Computed values

formula & space group & system & experiment & functional & result \\
\hline
Ga2Te3 & Imm2 & - & Ga2Te3 (F-43m): linear thermal expansion coefficient 8.3 10⁻⁶/K (300 K), heat capacity 129.58 J/(mol K) (298 K), standard entropy 53.2 cal/(mol K) (298 K) & PBEsol & lowest optical phonon at the zone centre (negative if imaginary) 22.08 cm⁻¹; mean linear thermal expansion coefficient at 300 K 10.51 10⁻⁶/K; mean Grüneisen parameter at 300 K 0.665; heat capacity at constant pressure at 300 K 121.05 J/(mol K); entropy at 298.15 K 217.30 J/(mol K) \\
Fe3Ni & P63/mmc & at 8 GPa & - & PBEsol+DMFT & electronic heat capacity coefficient γ 38.732 mJ/(mol K²) \\
orthorhombic PtSc2As & No. 38 & - & - & r²SCAN & energy above hull 95 meV/atom; cohesive energy 5.51 eV/atom; states at Fermi level 0.36 per eV per atom; unenhanced Sommerfeld coefficient 3.36 mJ/(mol K²); density 7.87 g/cm³; formation energy with spin-orbit coupling -1.349 eV/atom \\
tetragonal Au2Mo3 & No. 139 & - & - & PBEsol+DMFT & electronic heat capacity coefficient γ 9.375 mJ/(mol K²) \\
rhombohedral MgCN2 & No. 166 & - & - & a learned potential, quasi-harmonic to first order, at constant pressure, without any electrons' part, on a structure that the potential relaxed and DFT didn't & heat capacity at constant pressure at 300 K by a learned potential 64.8 J/(mol K) \\
Ti2VO6 & Pnnm & - & - & r²SCAN+U & isochoric heat capacity (50 K) 14.4 J/(mol K); isochoric heat capacity (100 K) 52.2 J/(mol K); isochoric heat capacity (200 K) 124.2 J/(mol K); isochoric heat capacity (298 K) 164.7 J/(mol K); isochoric heat capacity (600 K) 206.1 J/(mol K); isochoric heat capacity (1000 K) 216.9 J/(mol K) \\
tetragonal In2Ni2Au & No. 107 & - & - & PBEsol+DMFT & electronic heat capacity coefficient γ 15.020 mJ/(mol K²) \\
hexagonal Ru5Nb & No. 189 & - & - & PBEsol+DMFT & electronic heat capacity coefficient γ 17.514 mJ/(mol K²) \\